Calculated properties

## Al2Ga3N3O3 (Pmm2)
MS0 results
mixing energy relative to Al₅N₃O₃ and Ga₅N₃O₃ in the Pmm2 structure: 21.67 meV atom⁻¹